AgAsO3 (C2/m)
functional: r²SCAN
energy above hull: 7 meV/atom
cohesive energy: 3.83 eV/atom
density: 6.29 g/cm³

C16H18Se2 (P-1)
functional: r²SCAN+rVV10
energy above hull: 114 meV/atom
cohesive energy: 4.79 eV/atom
density: 1.76 g/cm³